Simulation summary

With the study of adsorption in HSE06 (starting from r2SCAN's structures), we obtain for the (1 1 2) surface plane of tetragonal HfCuGe (space group I4/mmm, tetragonal) a ΔE_O* (HSE06) of -0.775 eV.